Ba2CrO5C [Pmc21, orthorhombic] / r2SCAN+U+rVV10 / total spin moment: 0.00 μB per formula unit